crystal; theory; result
hexagonal Pm(0001) on top of hexagonal InGaO3(0001); r2SCAN+rVV10; "shortest distance across 2.24 Å; interface dipole -0.99 eV"
Fm-3m TaN(100) on P63/mmc Zr2N2S(0001), fit 2; r2SCAN+rVV10; "shortest distance across 1.99 Å; interface dipole -1.25 eV"
orthorhombic PdSi(011) on top of orthorhombic BeSiN2(100); r2SCAN+rVV10; "shortest distance across 1.78 Å; interface dipole 0.24 eV"
P21/m MoTe2(001) on Pna21 MgGeN2(100); r2SCAN+rVV10; "shortest distance across 3.01 Å; interface dipole 0.11 eV"
hexagonal Mg(0001) on top of rhombohedral BiAlO3(11-20); r2SCAN+rVV10; "shortest distance across 1.89 Å; interface dipole -0.646 eV"
Pnma NiGe(001) on F-43m CdS(110); r2SCAN+rVV10; "shortest distance across 2.29 Å; interface dipole -0.43 eV"
hexagonal NbSe2(0001) on top of orthorhombic SrZnO2(001); r2SCAN+rVV10; "shortest distance across 2.93 Å; interface dipole 0.585 eV"
orthorhombic IrSi(011) on top of tetragonal BaMoO4(101); r2SCAN+rVV10; "shortest distance across 1.76 Å; interface dipole 2.98 eV"
cubic TaN(100) on top of orthorhombic CaSc2O4(001); r2SCAN+rVV10; "shortest distance across 2.11 Å; interface dipole 0.767 eV"
R-3m PtTe(0001) on R-3c Ga2O3(0001); r2SCAN+rVV10; "shortest distance across 2.91 Å; interface dipole -0.79 eV"
orthorhombic ZrSi(010) on top of cubic ZnS(100); r2SCAN+rVV10; "shortest distance across 2.58 Å; interface dipole -0.321 eV"
tetragonal SnO2(100) on top of trigonal SiO2(10-10); r2SCAN+rVV10; shortest distance across 1.65 Å
rhombohedral PdCoO2(01-12) on top of hexagonal AlN(0001)A, fit 2; r2SCAN+rVV10; "shortest distance across 1.83 Å; interface dipole -1.04 eV"
cubic TiIr3(100) on top of tetragonal BaWO4(001); r2SCAN+rVV10; "shortest distance across 1.98 Å; interface dipole 1.09 eV"
hexagonal PdTe(10-11) on top of monoclinic As2Se3(010); r2SCAN+rVV10; "shortest distance across 2.44 Å; interface dipole 0.152 eV"
Pm-3m TiIr3(110) on I41/amd ScVO4(101); r2SCAN+rVV10; "shortest distance across 2.07 Å; interface dipole 1.12 eV"
tetragonal Zn3P2(001) on top of tetragonal Si3Ge(110) [diamond structure (100)]; r2SCAN+rVV10; "shortest distance across 2.28 Å; interface dipole -0.48 eV"
P-6m2 NbN(10-10) on Cmc21 Si2N2O(010); r2SCAN+rVV10; "shortest distance across 1.79 Å; interface dipole -0.69 eV"
hexagonal Ta2GaC(0001) on top of cubic CdTe(110); r2SCAN+rVV10; "shortest distance across 2.72 Å; interface dipole 1.10 eV"
monoclinic TaTe2(20-1) on top of hexagonal GaS(0001); r2SCAN+rVV10; "shortest distance across 3.80 Å; interface dipole 0.0704 eV"
Pm-3m PrHg(100) on P4/nmm WO3(001); r2SCAN+rVV10; "shortest distance across 2.43 Å; interface dipole -2.67 eV"
orthorhombic NiSi(011) on top of orthorhombic CaH2(100); r2SCAN+rVV10; "shortest distance across 1.58 Å; interface dipole 1.46 eV"
L12 Ni3Si(111) on top of hexagonal MoTe2(0001); r2SCAN+rVV10; "shortest distance across 2.53 Å; interface dipole 1.04 eV"
rhombohedral LaAlO3(01-12) on top of tetragonal Cu2ZnGeSe4(001); r2SCAN+rVV10; shortest distance across 1.88 Å
Im-3m Ta(100) on R-3m CuAlO2(01-12); r2SCAN+rVV10; "shortest distance across 2.05 Å; interface dipole 0.307 eV"
face-centered cubic Pb(110) on top of zircon-type ZrSiO4(110); r2SCAN+rVV10; "shortest distance across 2.69 Å; interface dipole -0.414 eV"
TiSi2(010) [Cmcm] on top of NaCl-type TbTe(100); r2SCAN+rVV10; shortest distance across 2.78 Å
tetragonal TaP(001) on top of chalcopyrite CaGeN2(110); r2SCAN+rVV10; "shortest distance across 1.95 Å; interface dipole 1.82 eV"
tetragonal Zr3Te(101) on top of cubic Li2Se(110); r2SCAN+rVV10; "shortest distance across 2.62 Å; interface dipole 0.38 eV"
cubic Fe(110) on top of monoclinic Sc2Si2O7(010); r2SCAN+rVV10; "shortest distance across 2.03 Å; interface dipole 1.95 eV"
cubic Cu3TaSe4(110) on top of tetragonal ScVO4(101); r2SCAN+rVV10; shortest distance across 1.91 Å
rhombohedral La4Ti3O12(10-14) on top of orthorhombic SrBi2Ta2O9(100); r2SCAN+rVV10; "shortest distance across 2.09 Å; interface dipole -1.73 eV"